DFT results

| Crystal | Symmetry | Case | Functional | Result |
|---|---|---|---|---|
| orthorhombic ordered AlAs0.6Sb0.4 | Imm2 | (001) in-plane biaxial strain of +3%, no out-of-plane cell relaxation | r2SCAN meta-GGA | mean distance to the nearest neighbour 2.545 Å; shortest distance from Al to its first shell of neighbours 2.511 Å; longest distance from Al to its first shell of neighbours 2.724 Å |
| tetragonal Ge2LaMnPd | I-4m2 | ↑↑↓ | DFT (PBEsol) | mean distance to the nearest neighbour 2.654 Å |
| RuB | Immm | (100) surface, 5.8 Å film | r2SCAN meta-GGA | mean distance to the nearest neighbour 1.974 Å; distance between the film's outermost nuclei 4.186 Å; shortest distance between two atoms 1.808 Å |
| tetragonal CuPd2Sn | I4/mmm | (010) in-plane biaxial strain of -4.5%, no out-of-plane cell relaxation | r2SCAN meta-GGA | mean distance to the nearest neighbour 2.661 Å; shortest distance from Pd to its first shell of neighbours 2.661 Å; longest distance from Pd to its first shell of neighbours 2.877 Å |
| NbCo2NiSi5 | P3m1 | +1.5% uniaxial strain along [1-100], other dimensions held | r2SCAN meta-GGA | mean distance to the nearest neighbour 2.324 Å; shortest distance from Si to its first shell of neighbours 2.282 Å; longest distance from Si to its first shell of neighbours 2.805 Å |
| rhombohedral ordered LaP0.5As0.5 (11-20) surface | R-3m | slab thickness = 6.4 Å | r2SCAN meta-GGA | mean distance to the nearest neighbour 2.983 Å; distance between the film's outermost nuclei 4.382 Å; shortest distance between two atoms 2.945 Å |
| orthorhombic InLuO3 | Imma | - | HSE06 hybrid DFT | mean distance to the nearest neighbour 2.122 Å; lattice constant a 5.717 Å; lattice constant b 8.462 Å; lattice constant c 5.451 Å; mean distance from the In site to its 6 nearest neighbours 2.169 Å |
| orthorhombic K2PdTe2 (100) surface | Immm | slab thickness = 10.0 Å | r2SCAN meta-GGA | mean distance to the nearest neighbour 2.929 Å; distance between the film's outermost nuclei 8.208 Å; shortest distance between two atoms 2.541 Å |
| rhombohedral C3HfMoTa2 (11-20) surface | R3m | slab thickness = 6.2 Å | r2SCAN meta-GGA | mean distance to the nearest neighbour 2.076 Å; distance between the film's outermost nuclei 4.669 Å; shortest distance between two atoms 1.970 Å |
| Al3NbMo4 | P4/mmm | -1.5% biaxial strain in the (100) plane, other dimensions held | r2SCAN meta-GGA | mean distance to the nearest neighbour 2.609 Å; shortest distance from Al to its first shell of neighbours 2.623 Å; longest distance from Al to its first shell of neighbours 2.835 Å |
| rhombohedral Li2MnO6Te | R3 | spiral magnetic structure, 120° turn angle | DFT (PBEsol) | mean distance to the nearest neighbour 1.906 Å |
| monoclinic AuCsSe3 | C2/c | applied [001]–[010] shear of +2.4% | DFT (PBEsol) | mean distance to the nearest neighbour 2.638 Å; shortest distance from Cs to its first shell of neighbours 3.499 Å; longest distance from Cs to its first shell of neighbours 3.835 Å |
| monoclinic Nb3SeTe8 | C2/m | applied [100]–[010] shear of +2.25% | r²SCAN+D3(BJ) | mean distance to the nearest neighbour 2.764 Å; shortest distance from Te to its first shell of neighbours 2.735 Å; longest distance from Te to its first shell of neighbours 2.972 Å |
| FePd2O6 | P-31m | sheet, 3 layers | r²SCAN+rVV10 | mean distance to the nearest neighbour 1.962 Å; height between the outermost atoms 10.24 Å; mean spacing of the layers 4.160 Å |
| TiNbSe | P4/nmm | sheet, 2 layers | r²SCAN+D3(BJ) | mean distance to the nearest neighbour 2.649 Å; height between the outermost atoms 16.82 Å; mean spacing of the layers 9.770 Å |
| orthorhombic ordered Hf0.25Zr0.75O2 | C222 | with the lattice vectors of HfTi3O8 | r2SCAN meta-GGA | mean distance to the nearest neighbour 1.955 Å; mean distance from the Zr site to its 6 nearest neighbours 1.994 Å |